DFT results

At the MACE-MPA-0 (machine-learned potential) level, Mg4SiGeO8 [P3m1] shows a conventional cell volume of 155.6 Å³ and a number of formula units Z of 1.